DFT results

r²SCAN+U predicts that Mg2CrSbO6 (P2_1/m) has a number of electrons in occupied 2p states per O atom of 5.2 and an occupied O 2p band centre relative to the VBM of -3.56 eV. r²SCAN+rVV10 predicts that NaSCN·2H2O (P-1) has a B0 of 19 GPa. r2SCAN meta-GGA gives LaAuAl4 (Cmcm) (remark: metallic, and in good metals electrons carry most of the heat) a B/G ratio of 1.57, a longitudinal speed of sound of 5.10 km s⁻¹, a shear wave velocity of 2.99 km s⁻¹, an average sound speed v_avg of 3.32 km s⁻¹, a Debye temperature θD of 364 K and a minimum phonon thermal conductivity of 0.84 W/(m·K). r2SCAN meta-GGA gives Cs4RbReO6 (C2/m) a principal component of the electric field gradient at the rubidium site of -16.8 ×10²¹ V/m², an EFG asymmetry (Rb) of 0.50, an absolute value of the nuclear quadrupole coupling constant of rubidium of 54.3 MHz, a frequency of the uppermost Rb NQR line of 28.3 MHz, a principal component of the electric field gradient at the rhenium site of -2.26 ×10²¹ V/m² and an EFG asymmetry (Re) of 0.83. HSE06 hybrid DFT predicts that In7Sb2 (P-31m) has a formation energy per atom of 0.06 eV/atom. r2SCAN meta-GGA predicts that Sc6MoO12 (R-3) has a high-frequency dielectric constant of 5.13, a lattice contribution to the permittivity ε_latt of 35.2, an index of refraction (n) of 2.26, a n_max − n_min of 0.051, an optical reflectivity at photon energies below Eg of 0.150 and an electronic dipole polarizability of 29.7 Å³ per formula unit. r²SCAN with HSE06 band edges predicts that oxygen on the sulfur site (O_S) in Zn2OS (I-42d) (under the most favorable growth conditions for the defect) has a formation energy with the Fermi level at midgap of 0.20 eV. HSE06 hybrid DFT gives CaIrF6 (C2/m) a calculated smallest valence-to-conduction band separation at the same k-point of 2.17 eV. r2SCAN meta-GGA gives SrCu2Zn10 (Fmmm) a CIELAB lightness of 88, a CIELAB a* of 1, a CIELAB yellow-blue coordinate b* of 1 and a C*ab of 1. PET-MAD-S 1.6 (machine-learned potential) predicts that BaPtSnGe2 (I4mm) has a volume of 23.6 Å^3/atom. r2SCAN meta-GGA gives Ni2RuIr (Cm) a formation energy per atom of 0.05 eV/atom. HSE06 hybrid DFT gives Sr2P2Se6 (P2_1/c) a calculated smallest valence-to-conduction band separation at the same k-point of 3.18 eV and a calculated band gap including spin-orbit coupling of 3.16 eV. vdW-DF-C09 predicts that OsS2Br12 (C2/m) (remark: doubtful: the gap is so narrow that the bands may be crossed or inverted) has a calculated VBM–CBM gap of 0.08 eV. HSE06 hybrid DFT predicts that holes trapped by the film itself in a-La18.18Hf18.18O63.64 (at.%) (remark: this method failed its lab check; a learned potential made the glass) has a standard deviation of the (+2/+1) trap level above EV among sites of 0.13 eV, a standard deviation of the (+1/0) trap level above EV among sites of 0.09 eV and a standard deviation of the (+2/0) trap level above EV among sites of 0.09 eV. r2SCAN meta-GGA gives InB4O7 (Pmn2_1) (absolute temperature 300 K) a 50% quantile of the κL-weighted phonon frequency distribution of 226 cm-1 and a 90% quantile of the κL-weighted phonon frequency distribution of 540 cm-1. r2SCAN meta-GGA gives Hf2Si (P-62m) a DOS at the Fermi level (SOC included) of 0.35 per eV per atom and a cohesive energy with SOC of 6.28 eV/atom.